Calculated properties

beta-Si3N4 in P63/m, Si vacancy by HSE06 hybrid DFT → zero-phonon line for electron capture in charge state -3 2.51 eV, Franck–Condon relaxation energy on electron trapping by the -3 charge state 0.84 eV, avg. phonon energy (e⁻ capture at q = -3) 96 meV, lower limit of the Huang-Rhys parameter for electron capture at q = -3 8.8, classical CC-diagram barrier to nonradiative electron trapping by a defect of charge -3 0.83 eV, PL band maximum ħω_max for radiative capture of a CBM electron in charge state -3 1.67 eV
BaGeTeO6 in P312, trigonal, Te self-interstitial (Te(i)) by r2SCAN with HSE06 band edges → zero-phonon line for electron capture in charge state +2 2.58 eV, Franck–Condon relaxation energy on electron trapping by the +2 charge state 1.52 eV, avg. phonon energy (e⁻ capture at q = +2) 43 meV, classical CC-diagram barrier to nonradiative electron trapping by a defect of charge +2 0.18 eV, PL band maximum ħω_max for radiative capture of a CBM electron in charge state +2 1.06 eV, full width at half maximum of the emission band at 300 K for electron capture at charge +2 0.73 eV
YScO2(O2) in Cm, monoclinic, substitutional Cl impurity at the O site (ClO), at (0.78, 0, 0.66), Wyckoff 2a by r2SCAN with HSE06 band edges → zero-phonon line for electron capture in charge state +1 3.00 eV, classical CC-diagram barrier to nonradiative electron trapping by a defect of charge +1 0.07 eV
Ca2ZrO4 in Pbam, orthorhombic, O self-interstitial (O(i)) by r2SCAN with HSE06 band edges (remark: further charges may be stable) → zero-phonon line for electron capture in charge state -1 3.20 eV, Franck–Condon relaxation energy on electron trapping by the -1 charge state 1.51 eV, avg. phonon energy (e⁻ capture at q = -1) 60 meV, lower limit of the Huang-Rhys parameter for electron capture at q = -1 25.1, classical CC-diagram barrier to nonradiative electron trapping by a defect of charge -1 0.47 eV, PL band maximum ħω_max for radiative capture of a CBM electron in charge state -1 1.69 eV
3C-carborundum, substitutional Mo impurity at the Si site (MoSi) by HSE06 hybrid DFT → ZPL energy for hole capture by the 0 charge state 1.29 eV, reorganization energy for hole capture by the q = 0 defect 0.31 eV, average phonon energy for hole capture in charge state 0 92 meV, HR factor S, lower limit (h⁺ capture, charge state 0) 3.4, classical energy barrier for hole capture by multiphonon emission at charge 0 0.79 eV, vertical emission energy for radiative hole capture by the 0 state 0.98 eV
Ba2ZnN2 in I4/mmm, tetragonal, substitutional Al impurity at the Zn site (AlZn) by r2SCAN with HSE06 band edges → ZPL energy for hole capture by the 0 charge state 0.98 eV, reorganization energy for hole capture by the q = 0 defect 0.54 eV, average phonon energy for hole capture in charge state 0 47 meV, HR factor S, lower limit (h⁺ capture, charge state 0) 11.5, classical energy barrier for hole capture by multiphonon emission at charge 0 0.09 eV, vertical emission energy for radiative hole capture by the 0 state 0.45 eV
Hf2N2S in P-3m1, S vacancy by r2SCAN with HSE06 band edges (remark: further charges may be stable) → ZPL energy for hole capture by the +1 charge state 1.20 eV, reorganization energy for hole capture by the q = +1 defect 0.47 eV, average phonon energy for hole capture in charge state +1 45 meV, HR factor S, lower limit (h⁺ capture, charge state +1) 10.5, classical energy barrier for hole capture by multiphonon emission at charge +1 0.29 eV, vertical emission energy for radiative hole capture by the +1 state 0.74 eV
titanium(IV) oxide(B), substitutional Cl impurity at the O site (ClO), on the 4i (0.13, 0, 0.5) site by r2SCAN with HSE06 band edges (remark: further charges may be stable) → ZPL energy for hole capture by the 0 charge state 3.93 eV, reorganization energy for hole capture by the q = 0 defect 0.56 eV, average phonon energy for hole capture in charge state 0 90 meV, HR factor S, lower limit (h⁺ capture, charge state 0) 6.2, classical energy barrier for hole capture by multiphonon emission at charge 0 5.09 eV, vertical emission energy for radiative hole capture by the 0 state 3.37 eV
ZnInGaO4 (IGZO) in R3m, rhombohedral, substitutional Ag impurity at the Zn site (AgZn) by HSE06 hybrid DFT → zero-phonon line for electron capture in charge state +1 2.05 eV, Franck–Condon relaxation energy on electron trapping by the +1 charge state 0.95 eV, avg. phonon energy (e⁻ capture at q = +1) 68 meV, lower limit of the Huang-Rhys parameter for electron capture at q = +1 13.9, classical CC-diagram barrier to nonradiative electron trapping by a defect of charge +1 0.32 eV, PL band maximum ħω_max for radiative capture of a CBM electron in charge state +1 1.10 eV
Mg5(BO3)3F in Pnma, orthorhombic, F vacancy defect (VF) by r2SCAN with HSE06 band edges → ZPL energy for hole capture by the 0 charge state 4.59 eV, reorganization energy for hole capture by the q = 0 defect 1.56 eV, average phonon energy for hole capture in charge state 0 69 meV, HR factor S, lower limit (h⁺ capture, charge state 0) 22.6, classical energy barrier for hole capture by multiphonon emission at charge 0 1.47 eV, vertical emission energy for radiative hole capture by the 0 state 3.03 eV
BaGeF6 (barium fluorogermanate) in R-3m, rhombohedral, F vacancy defect (VF) by r2SCAN with HSE06 band edges → ZPL energy for hole capture by the 0 charge state 5.37 eV, reorganization energy for hole capture by the q = 0 defect 2.62 eV, average phonon energy for hole capture in charge state 0 47 meV, HR factor S, lower limit (h⁺ capture, charge state 0) 55.6, classical energy barrier for hole capture by multiphonon emission at charge 0 0.72 eV, vertical emission energy for radiative hole capture by the 0 state 2.74 eV
chalcopyrite Ga0.5Al0.5As, substitutional Si impurity at the Ga site (SiGa) by r2SCAN with HSE06 band edges (remark: further charges may be stable) → ZPL energy for hole capture by the -1 charge state 1.90 eV, reorganization energy for hole capture by the q = -1 defect 1.24 eV, average phonon energy for hole capture in charge state -1 17 meV, HR factor S, lower limit (h⁺ capture, charge state -1) 73.8, classical energy barrier for hole capture by multiphonon emission at charge -1 0.09 eV, vertical emission energy for radiative hole capture by the -1 state 0.66 eV
BiCuPdSe3 in P212121, Pd on Cu's site by r2SCAN with HSE06 band edges → zero-phonon line for electron capture in charge state +1 0.56 eV, Franck–Condon relaxation energy on electron trapping by the +1 charge state 0.09 eV, PL band maximum ħω_max for radiative capture of a CBM electron in charge state +1 0.47 eV, full width at half maximum of the emission band at 300 K for electron capture at charge +1 0.16 eV
TlAgTe in Pnma, orthorhombic, substitutional Fe impurity at the Ag site (FeAg) by r2SCAN+rVV10 with HSE06 band edges → ZPL energy for hole capture by the 0 charge state 0.82 eV, reorganization energy for hole capture by the q = 0 defect 0.13 eV, vertical emission energy for radiative hole capture by the 0 state 0.69 eV, FWHM at 300 K of the luminescence from hole capture by a centre of charge 0 0.20 eV
Mg3Al14O24 in Cm, monoclinic, substitutional N impurity at the O site (NO), at (0.92, 0, 0.3), Wyckoff 2a by r2SCAN with HSE06 band edges → zero-phonon line for electron capture in charge state 0 4.71 eV, Franck–Condon relaxation energy on electron trapping by the 0 charge state 1.51 eV, avg. phonon energy (e⁻ capture at q = 0) 80 meV, lower limit of the Huang-Rhys parameter for electron capture at q = 0 18.8, PL band maximum ħω_max for radiative capture of a CBM electron in charge state 0 3.20 eV
wurtzite ZnO in P63mc, As on O's site by r2SCAN with HSE06 band edges (remark: further charges may be stable) → ZPL energy for hole capture by the -1 charge state 2.00 eV, average phonon energy for hole capture in charge state -1 49 meV
ordered Hg0.5Cd0.5O in C2/m, monoclinic, substitutional Li impurity at the Hg site (LiHg) by DD-RSH-CAM (remark: The perfect crystal gains by a distortion that a defect or a carrier set off in another calculation, so it is probably unstable at 0 K, and these numbers are for the undistorted form) → zero-phonon line for electron capture in charge state 0 0.96 eV, Franck–Condon relaxation energy on electron trapping by the 0 charge state 1.08 eV, avg. phonon energy (e⁻ capture at q = 0) 35 meV, lower limit of the Huang-Rhys parameter for electron capture at q = 0 31.0, classical CC-diagram barrier to nonradiative electron trapping by a defect of charge 0 0.00 eV
stibnite diantimony trisulfide, Sb self-interstitial (Sb(i)) by r2SCAN+rVV10 with HSE06 band edges → ZPL energy for hole capture by the +2 charge state 1.09 eV, average phonon energy for hole capture in charge state +2 33 meV, FWHM at 300 K of the luminescence from hole capture by a centre of charge +2 0.36 eV
ordered Ga0.2Al0.8P in Imm2, orthorhombic, Al vacancy defect (VAl), Wyckoff 4d, x = 0, y = 0.4, z = 0 by r2SCAN with HSE06 band edges (remark: further charges may be stable) → zero-phonon line for electron capture in charge state +3 1.37 eV, Franck–Condon relaxation energy on electron trapping by the +3 charge state 0.34 eV, avg. phonon energy (e⁻ capture at q = +3) 17 meV, PL band maximum ħω_max for radiative capture of a CBM electron in charge state +3 1.03 eV
Ba2BiSbO6 in R-3, F on O's site by r2SCAN with HSE06 band edges → ZPL energy for hole capture by the -1 charge state 2.01 eV, reorganization energy for hole capture by the q = -1 defect 1.11 eV, average phonon energy for hole capture in charge state -1 47 meV, HR factor S, lower limit (h⁺ capture, charge state -1) 23.7
chalcopyrite beryllium silicon nitride in I-42d, tetragonal, N vacancy defect (VN) by r2SCAN with HSE06 band edges → zero-phonon line for electron capture in charge state +2 3.99 eV, Franck–Condon relaxation energy on electron trapping by the +2 charge state 1.26 eV, avg. phonon energy (e⁻ capture at q = +2) 72 meV, lower limit of the Huang-Rhys parameter for electron capture at q = +2 17.4, classical CC-diagram barrier to nonradiative electron trapping by a defect of charge +2 1.48 eV, PL band maximum ħω_max for radiative capture of a CBM electron in charge state +2 2.73 eV
B-ditantalum pentoxide, interstitial Mg (Mg(i)) by DD-RSH-CAM (remark: further charges may be stable) → ZPL energy for hole capture by the +1 charge state 4.99 eV, reorganization energy for hole capture by the q = +1 defect 0.78 eV, average phonon energy for hole capture in charge state +1 92 meV, HR factor S, lower limit (h⁺ capture, charge state +1) 8.5, classical energy barrier for hole capture by multiphonon emission at charge +1 5.69 eV, vertical emission energy for radiative hole capture by the +1 state 4.21 eV
rock-salt aluminium nitride, N self-interstitial (N(i)) by r2SCAN with HSE06 band edges → zero-phonon line for electron capture in charge state 0 3.82 eV, Franck–Condon relaxation energy on electron trapping by the 0 charge state 0.97 eV, avg. phonon energy (e⁻ capture at q = 0) 119 meV, lower limit of the Huang-Rhys parameter for electron capture at q = 0 8.2, classical CC-diagram barrier to nonradiative electron trapping by a defect of charge 0 2.09 eV, PL band maximum ħω_max for radiative capture of a CBM electron in charge state 0 2.85 eV
alpha-Mg2V2O7 in P21/c, Li on Mg's site, site 4e at 0.31 0.11 0.18 by r2SCAN with HSE06 band edges → zero-phonon line for electron capture in charge state 0 3.63 eV, Franck–Condon relaxation energy on electron trapping by the 0 charge state 0.81 eV, avg. phonon energy (e⁻ capture at q = 0) 79 meV, lower limit of the Huang-Rhys parameter for electron capture at q = 0 10.3, classical CC-diagram barrier to nonradiative electron trapping by a defect of charge 0 2.43 eV, PL band maximum ħω_max for radiative capture of a CBM electron in charge state 0 2.81 eV